With r²SCAN+rVV10, we obtain for RaCe2Te3 in P-3m1 an energy above hull of 32 meV/atom, a cohesive energy of 4.73 eV/atom, a states at Fermi level of 0.93 per eV per atom, an unenhanced Sommerfeld coefficient of 13.20 mJ/(mol K²), a density of 6.68 g/cm³ and a formation energy with spin-orbit coupling of -1.746 eV/atom.
With r2SCAN meta-GGA, we obtain for Y2RhAg in P4/mmm an energy above hull of 2 meV/atom, a cohesive energy of 4.74 eV/atom, a states at Fermi level of 0.60 per eV per atom, an unenhanced Sommerfeld coefficient of 5.64 mJ/(mol K²) and a density of 7.37 g/cm³.
Calculations on ordered In0.25Ga0.75S in Pm with DFT (PBEsol) yield a mean electronic relative permittivity of 9.310, a mean linear thermal expansion coefficient at 300 K of 8.635 10⁻⁶/K, a mean Grüneisen parameter at 300 K of 0.299, a heat capacity at constant pressure at 300 K of 45.56 J/(mol K), an entropy at 298.15 K of 61.78 J/(mol K) and a long-wavelength refractive index (mean over directions) of 3.051.
Calculations on In3AgLa6 in P21/m with r2SCAN meta-GGA yield an energy above hull of 48 meV/atom, a cohesive energy of 3.81 eV/atom, a states at Fermi level of 0.87 per eV per atom, an unenhanced Sommerfeld coefficient of 20.4 mJ/(mol K²) and a density of 6.84 g/cm³.
Calculations on ordered ZrGa1.5Al1.5 in Pmmm with r2SCAN meta-GGA yield an energy above hull of 61 meV/atom, a cohesive energy of 4.32 eV/atom, a states at Fermi level of 0.45 per eV per atom, an unenhanced Sommerfeld coefficient of 4.24 mJ/(mol K²) and a density of 5.78 g/cm³.
Calculations on ordered Hf0.5Zr0.5Ni2Si2 in Cmmm ((1,1) superlattice) with PBEsol+DMFT yield an electronic heat capacity coefficient γ of 6.620 mJ/(mol K²).
With r2SCAN meta-GGA, we obtain for Y8CP3Se4 in R-3m an energy above hull of 10 meV/atom, a cohesive energy of 5.68 eV/atom, a states at Fermi level of 0.31 per eV per atom, an unenhanced Sommerfeld coefficient of 11.5 mJ/(mol K²) and a density of 5.18 g/cm³.
Calculations on NiPdTaTe3 in P21/m with PBEsol+DMFT yield an electronic heat capacity coefficient γ of 6.450 mJ/(mol K²).
With r2SCAN meta-GGA, we obtain for Ca3MgNi8 in R3m an energy above hull of 4 meV/atom, a cohesive energy of 3.89 eV/atom, a states at Fermi level of 0.74 per eV per atom, an unenhanced Sommerfeld coefficient of 21.0 mJ/(mol K²) and a density of 5.87 g/cm³.
With r2SCAN meta-GGA, we obtain for WCaBa2O6 in I4/m a lowest optical phonon at the zone centre (negative if imaginary) of 35.77 cm⁻¹, a mean linear thermal expansion coefficient at 300 K of 9.837 10⁻⁶/K, a thermal expansion coefficient across the c axis at 300 K of 15.62 10⁻⁶/K, a mean Grüneisen parameter at 300 K of 1.613, a heat capacity at constant pressure at 300 K of 206.3 J/(mol K) and an entropy at 298.15 K of 251.9 J/(mol K).
Calculations on NiLaAs in P63/mmc with PBEsol+DMFT yield an electronic heat capacity coefficient γ of 3.066 mJ/(mol K²).
Calculations on Pt4Ni5 in I4/mmm with r2SCAN meta-GGA yield an energy above hull of 57 meV/atom, a cohesive energy of 5.17 eV/atom, a states at Fermi level of 1.02 per eV per atom, an unenhanced Sommerfeld coefficient of 21.69 mJ/(mol K²), a density of 15.3 g/cm³ and a formation energy with spin-orbit coupling of -0.060 eV/atom.
Calculations on MoTaTi2S8 in Imm2 with PBEsol+DMFT yield an electronic heat capacity coefficient γ of 5.59 mJ/(mol K²).
With PBEsol+DMFT, we obtain for Ni2HfY in P4/mmm (same cell size and shape as YHfIr2) an electronic heat capacity coefficient γ of 7.844 mJ/(mol K²).
Calculations on In4Zn2Y3 in C2/m with r2SCAN meta-GGA yield an energy above hull of 42 meV/atom, a cohesive energy of 3.32 eV/atom, a states at Fermi level of 0.48 per eV per atom, an unenhanced Sommerfeld coefficient of 10.08 mJ/(mol K²) and a density of 6.75 g/cm³.
With a learned potential, harmonic, on a structure that the potential relaxed and DFT didn't, we obtain for MoTe2 in P63/mmc (at: M) a ratio of the lowest phonon gap's upper edge to its lower (1 if there is no gap) by a learned potential of 1.28, a zero-point energy by a learned potential of 29.9 meV per atom, a vibrational entropy at 298 K by a learned potential of 105.0 J/(mol K) and a lowest phonon at M (negative if imaginary) by a learned potential of 78 cm⁻¹. In experiments on it, the standard entropy is 115.27 J/(mol K).
Calculations on InCuRhTi in F-43m with r2SCAN meta-GGA yield an energy above hull of 53 meV/atom, a cohesive energy of 4.53 eV/atom, a states at Fermi level of 0.78 per eV per atom, an unenhanced Sommerfeld coefficient of 7.36 mJ/(mol K²) and a density of 8.91 g/cm³.
With r2SCAN meta-GGA, we obtain for OsTiSi in Ima2 an energy above hull of 0.0 meV/atom, a cohesive energy of 6.66 eV/atom, a states at Fermi level of 0.28 per eV per atom, an unenhanced Sommerfeld coefficient of 1.98 mJ/(mol K²), a density of 10.35 g/cm³ and a formation energy with spin-orbit coupling of -0.830 eV/atom.
Calculations on HfMgO3 in R-3 with first-order quasi-harmonic phonons in HSE06 (with r²SCAN's k-mesh correction) yield a mean linear thermal expansion at 300 K by HSE06 of 8.1 10⁻⁶/K, a mean linear thermal expansion from 300 to 1000 K by HSE06 of 9.63 10⁻⁶/K, a mean Grüneisen parameter at 300 K by HSE06 of 1.34, a thermal pressure coefficient at 300 K by HSE06 of 3.69 MPa/K, a Reuss bulk modulus at 300 K by HSE06 of 150.1 GPa and a heat capacity at constant pressure at 300 K by HSE06 of 96.5 J/(mol K).
With r²SCAN+rVV10, we obtain for ordered BaTe0.5S0.5 in P63/mmc a vibrational entropy (50 K) of 15.8 J/(mol K), a vibrational entropy (100 K) of 39.4 J/(mol K), a vibrational entropy (200 K) of 70.4 J/(mol K), a vibrational entropy (298 K) of 89.6 J/(mol K), a vibrational entropy (600 K) of 124.0 J/(mol K) and a vibrational entropy (1000 K) of 149.4 J/(mol K).
With r2SCAN meta-GGA, we obtain for CuMoP2 in P63/mmc an energy above hull of 91 meV/atom, a cohesive energy of 4.42 eV/atom, a states at Fermi level of 0.33 per eV per atom, an unenhanced Sommerfeld coefficient of 3.08 mJ/(mol K²) and a density of 6.37 g/cm³.
With r²SCAN+DMFT at 600 K with a fixed double counting, we obtain for Mg3NbFeCo in F-43m (double counting: fixed, bands: r2scan, kelvin: 600) a magnetic ions' share of the states at the poorer edge of the gap by DMFT, taken as 0 if there is no gap or a wide band sets it of 0.00 % and an electronic heat capacity coefficient by DMFT of 25.2 mJ/(mol K²).
With PBEsol+DMFT, we obtain for Rh6CoCuGa8 in I4/mmm an electronic heat capacity coefficient γ of 26.40 mJ/(mol K²).
With r2SCAN meta-GGA, we obtain for GaRhTa in P-62m an energy above hull of 27 meV/atom, a cohesive energy of 5.99 eV/atom, a states at Fermi level of 0.49 per eV per atom, an unenhanced Sommerfeld coefficient of 3.48 mJ/(mol K²), a density of 12.87 g/cm³ and a formation energy with spin-orbit coupling of -0.574 eV/atom.